Calculations on Zr4IrCu in Cmmm with r2SCAN yield an interband ε2 (0.5 eV) of 68, an interband ε2 (0.75 eV) of 62, an interband ε2 (1 eV) of 55, an interband ε2 (1.25 eV) of 45, an interband ε2 (1.5 eV) of 32 and an interband ε2 (2 eV) of 27.
Calculations on Li2SrSnS4 in I-42m with r2SCAN yield a static dielectric constant of 9.9.
Calculations on Sb2Se in No. 12 with r2SCAN+rVV10 yield a formation energy of -0.09 eV/atom.
With HSE06 + spin-orbit coupling, we obtain for the AlAs1−xSbx (x = 0.25)/InxAl1−xAs (x = 0.3125) interface, (001) orientation, at the in-plane lattice constant of In0.3125Al0.6875As an electron barrier from the first layer into the second of 0.107 eV, a hole barrier from the first layer into the second of 0.164 eV, a calculated first layer's gap of 1.61 eV and a calculated second layer's gap of 1.88 eV.
Calculations on rock-salt TiC in Fm-3m with r2SCAN yield an elastic constant (C11) of 531 GPa, an elastic constant (C12) of 130 GPa and an elastic constant (C44) of 188 GPa. In the lab, it shows a C11 of 513 GPa (single crystal, 298 K), a C12 of 113 GPa (cubic, single crystal, 298 K) and a C44 of 175 GPa (cubic, single crystal, 298 K).
Calculations on N at the O position in Pb6B10O21 in No. 2 (Wyckoff 2i, at 0.26 0.68 0.89 in direct coordinates) with r2SCAN with HSE06 band edges (remark: further charges may be stable) yield a unpaired electrons (charge 0) of 1 and a unpaired electrons (charge -1) of 0.00.
With r2SCAN, we obtain for TaPt8Al2 in No. 12 a field gradient Vzz (Ta) of -9.51 ×10²¹ V/m², a field gradient's asymmetry (Ta) of 0.51, a quadrupole coupling size (Ta) of 729 MHz, a highest NQR line (Ta) of 152 MHz, a field gradient Vzz (Al) of 1.14 ×10²¹ V/m² and a field gradient's asymmetry (Al) of 1.
With r2SCAN+rVV10, we obtain for amorphous Al–Mg–Si–Ca–O (22.4 at.% Al, 8.6 at.% Mg, 7.3 at.% Si, 2.4 at.% Ca and 59.3 at.% O) (remark: a learned potential made the glass) a density of 2.967 g/cm³, a Young's modulus of 121.807 GPa, a mean coordination of the cations of 4.529, a mean bond length of 1.874 Å and a formation energy of -3.149 eV/atom.
Calculations on LiAgHg2Br6 in No. 148 with r2SCAN+rVV10 yield a nearest neighbours (Hg–Br) of 2.57 Å, a nearest neighbours (Li–Br) of 2.70 Å and a nearest neighbours (Ag–Br) of 2.83 Å.
Calculations on a (100) slab of La3Ir in No. 62 (slab thickness = 7.3 Å) with r2SCAN+D3(BJ) yield a surface energy of 1.13 J/m2.
With r2SCAN, we obtain for Hf5Ru4In in P4/mmm a calculated band gap of 0.00 eV.
With r2SCAN with HSE06 band edges, we obtain for La at the Ba position in BaMgAsF in No. 129 (remark: further charges may be stable) a unpaired electrons (charge +1) of 0.00 and a unpaired electrons (charge 0) of 1.
Calculations on BaSrCa2Pt in No. 123 with r2SCAN yield a colour CIELAB (L*) of 79, a colour CIELAB (a*) of -3, a colour CIELAB (b*) of 19 and a colour CIELAB (C*) of 19.
With r2SCAN, we obtain for Cu2TaGe in No. 123 a resistivity times mean free path along worst axis of 22.6 ×10⁻¹⁶ Ω m².
With r2SCAN+rVV10, we obtain for ordered Rb0.4Na0.6I in No. 12 a mean Bader charge (Rb) of 0.83 e, a mean Bader charge (Na) of 0.86 e and a mean Bader charge (I) of -0.85 e.
With HSE06, we obtain for a Cu self-interstitial in CuTiPSe5 in No. 2 a transition level above valence band (+1/0) of 0.45 eV and a transition level below conduction band (+1/0) of 0.48 eV.
Calculations on Mg3Al2Si3O12 in No. 230 with BLYP yield a calculated least direct gap of 5.03 eV. In the lab, it shows a band gap of 8.7 eV (pyrope, 300 K, normal-incidence specular reflectance).
With r2SCAN, we obtain for HfTiIrPd in No. 216 a nearest neighbours (Hf–Ir) of 2.78 Å, a nearest neighbours (Hf–Pd) of 2.78 Å and a nearest neighbours (Ti–Ir) of 2.78 Å.
With r2SCAN, we obtain for MoCoRh2 in No. 63 a formation energy of -0.15 eV/atom.
With r2SCAN, we obtain for La2Ga3Ge4 in No. 64 a permittivity at 633 nm (ε1) of -3.9 and a permittivity at 633 nm (ε2) of 34.
With strained cells' levels (r2SCAN, without spin-orbit coupling), we obtain for AgZn2BO4 in No. 121 an electrons' deformation potential of 5.0 eV.
With r2SCAN, we obtain for Zr2Ir3Si4 in No. 64 a states at the Fermi level per eV per atom of its element (Zr 4d) of 0.52, a states at the Fermi level per eV per atom of its element (Ir 5d) of 0.24 and a states at the Fermi level per eV per atom of its element (Si 3p) of 0.13.
With PET-OMAD-S+D3(BJ) (machine-learned potential), we obtain for MgTiN2 in R-3m a volume of 9.4 Å³/atom.
With HSE06, we obtain for C12H12CuN2O8 in No. 2 a calculated least direct gap of 4.16 eV.